Simulation summary

According to MS-B86bl, Cr2PdS6 in P-31m, #162 (at 2 GPa) has a density of states within about 0.2 eV of the Fermi level of 0.479 states/eV per atom, a spin polarisation near the Fermi level of 57.81 % and a largest spin moment on one atom of 2.643 μB.

According to DFT (PBEsol), La2AsSe in P4/mmm has a density of states within about 0.2 eV of the Fermi level of 0.389 states/eV per atom, a mean Fermi velocity of 6.603 10⁵ m/s, a shear modulus (Hill average) of 41.77 GPa, a Young's modulus (Hill average) of 105.8 GPa, an elastic constant C11 of 128.4 GPa and an elastic constant C12 of 78.35 GPa.

According to r2SCAN meta-GGA, the (100) Pd3Au3Cu2 surface in Immm, #71 (9.8 Å film) has a density of states within about 0.2 eV of the Fermi level of 0.420 states/eV per atom.

According to r2SCAN meta-GGA, La2Ni3Ge in P-6m2, #187 (+0.5% biaxial strain in the (0001) plane) has a density of states within about 0.2 eV of the Fermi level of 0.651 states/eV per atom, an energy relative to the unstrained cell of 0.574 meV/atom and a mean in-plane stress, positive in tension of 0.866 GPa.

According to DFT (PBEsol), In3Al2NSb4 in R3m, #160 has a density of states within about 0.2 eV of the Fermi level of 0.172 states/eV per atom, a shear modulus (Hill average) of 16.14 GPa, a Young's modulus (Hill average) of 43.79 GPa, an elastic constant C11 of 66.91 GPa, an elastic constant C12 of 43.05 GPa and an elastic constant C13 of 35.19 GPa.

At the DFT (PBEsol) level, Y3CuZn2 in P-3m1 shows a density of states within about 0.2 eV of the Fermi level of 1.035 states/eV per atom, a shear modulus (Hill average) of 34.39 GPa, a Young's modulus (Hill average) of 88.69 GPa, an elastic constant C11 of 120.0 GPa, an elastic constant C12 of 47.99 GPa and an elastic constant C13 of 42.72 GPa.

At the DFT (PBEsol) level, the (001) NbSn2 surface in I4/mmm, #139 (18.5 Å film) shows a density of states within about 0.2 eV of the Fermi level of 0.488 states/eV per atom.

According to r²SCAN+SOC, the (0001) Nb4W3 surface in R-3m, #166 (19.4 Å film) (remark: doubtful) has a density of states within about 0.2 eV of the Fermi level of 0.711 states/eV per atom.